Within CHGNet 0.3.0 (machine-learned potential), Mo3InSe3 [P6_3/m] is found to have a cell volume V (14 atoms) of 324.6 Å³.
CoAlO3 [R-3] was studied in PBE, where its unit cell volume (hexagonal axes, Z = 6) equals 264.2 Å³.